Calculated properties

With PBEsol, we obtain for Ti2Ru3PtAl2 [#123] a unit-cell volume of 111.2 Å³, a number of atoms in the cell of 8 and a volume per atom of 13.90 Å³.
Calculations on CoNiAl [#156] with LDA yield a unit cell volume (Z = 2) of 68.13 Å³ and a volume per atom of 11.35 Å³.
Calculations on Sc5InN6 [#12] with LDA yield a unit cell volume (Z = 2) of 267.9 Å³.
Calculations on CaAuZn3 [I4mm] with r²SCAN+SOC yield a unit cell volume of 191.5 Å³ and a number of atoms in the cell of 10.
With MACE-MPA-0 (machine-learned potential), we obtain for cadmoselite (CdSe) a volume of the unit cell of 121.2 Å³ and a number of formula units Z of 2.
Calculations on KAuS2 [C2/m] with HSEsol yield a cell volume of 217.0 Å³ and a number of formula units Z of 2.
Calculations on FeCoIr2 [P4/mmm] with r²SCAN+rVV10 yield a cell volume of 51.64 Å³, a number of atoms in the cell of 4 and a volume per atom of 12.91 Å³.
Calculations on Y3AgIn3Ge2 [#189] with r2SCAN yield a unit cell volume (9 atoms) of 205.7 Å³ and a volume per atom of 22.85 Å³.
With HSE06, we obtain for Ga4GeP2Se [#121] a volume of the conventional unit cell (Z = 2) of 353.4 Å³ and a volume per atom of 22.09 Å³.
Calculations on InF3 [#63] with r2SCAN yield a unit cell volume (48 atoms) of 860.6 Å³.
With rVV10, we obtain for AlB5N4As2 [#156] a cell volume V (12 atoms) of 135.6 Å³.
Calculations on Hf3Ta5Si8 [#6] with PBE yield a unit cell volume of 257.4 Å³ and a number of formula units Z of 1.
Calculations on Pt3Pd [#139] with EAM (force field) yield a cell volume V (Z = 2) of 119.2 Å³.
With PBE, we obtain for Cs2PtCl6 [Fm-3m] a unit-cell volume (36 atoms) of 1182 Å³ and a volume per atom of 32.83 Å³.
With SevenNet-l3i5 (machine-learned potential), we obtain for S [#152] (remark: doubtful: it relaxed to a cell whose proportions differ from the given one's by over 8%) a cell volume of 94.67 Å³ and a number of atoms in the cell of 3.
With r²SCAN+U, we obtain for MgFeTi4O10 [Amm2] a cell volume of 368.3 Å³ and a number of formula units Z of 2.
Calculations on Li2BaMg2Ge2 [R-3m] with r²SCAN+rVV10 yield a unit cell volume (hexagonal axes) of 474.2 Å³ and a number of formula units Z of 3.
With PET-OMAD-S (machine-learned potential), we obtain for Na2MgHfTe4 [#10] a cell volume V of 224.7 Å³, a number of atoms in the cell of 8 and a volume per atom of 28.08 Å³.
With r2SCAN, we obtain for SiPO3N [P1] a conventional cell volume of 81.00 Å³ and a number of formula units Z of 1.
With PBEsol, we obtain for Ni [#139] a cell volume V (2 atoms) of 21.04 Å³ and a volume per atom of 10.52 Å³.
With LDA, we obtain for LaPtSi [#109] a cell volume of 255.1 Å³, a number of atoms in the cell of 12 and a volume per atom of 21.26 Å³.
With PBEsol+U, we obtain for AgZnSbO4 [#82] a cell volume of 223.4 Å³ and a number of atoms in the cell of 14.
Calculations on Y3AlN4 [#215] with RPBE yield a cell volume (Z = 1) of 132.1 Å³.
Calculations on Mg3PN3 [P63/mmc] with PET-OMAD-S+D3(BJ) (machine-learned potential) yield a unit cell volume (Z = 2) of 179.2 Å³ and a volume per atom of 12.80 Å³.
Calculations on Nb2PtPd [P4/mmm] with r2SCAN yield a unit-cell volume of 64.50 Å³ and a number of formula units Z of 1.
With r2SCAN, we obtain for Mg4AgGa2 [#65] a volume of the unit cell of 280.0 Å³ and a number of atoms in the cell of 14.
With GFN1-xTB (tight binding), we obtain for In3P2As [#6] a unit cell volume (Z = 2) of 324.2 Å³.
Calculations on MoNbS2Se2 [#187] with HSE06+D3(BJ) yield a volume of the unit cell (6 atoms) of 110.4 Å³.
With r²SCANh, we obtain for Hf3O3N2 [#63] a unit-cell volume (Z = 4) of 444.8 Å³.
With r2SCAN, we obtain for BaScAsH2 [Cmcm] a unit-cell volume (20 atoms) of 376.4 Å³ and a volume per atom of 18.82 Å³.
Calculations on CaAlGeH [P3m1] with r²SCAN+rVV10 yield a cell volume of 70.08 Å³ and a number of atoms in the cell of 4.
With r²SCAN+SOC, we obtain for RbNaIn2Si2 [P4mm] a volume of the unit cell (6 atoms) of 171.8 Å³ and a volume per atom of 28.64 Å³.